When TmCd2 (P6/mmm) is calculated with r2SCAN meta-GGA (remark: 4f moments left out), the magnetic moment per formula unit is 0.00 μB.
We ran r2SCAN meta-GGA on Au₂TiSi (#129) and found that its total magnetic moment per formula unit is 0.00 μB.
When Ba₅Sb₂AsO (#36) is calculated with r2SCAN+rVV10, the magnetic moment per formula unit is 0.00 μB.
When L12 ThRh₃ is calculated with optB88-vdW, the total spin moment is 0.00 μB/formula unit.